DFT results

formula & symmetry & method & formation energy per atom [eV/atom] \\
\hline
Cl6 Ir1 K1 & F-43m & r2SCAN+rVV10 & -1.02 \\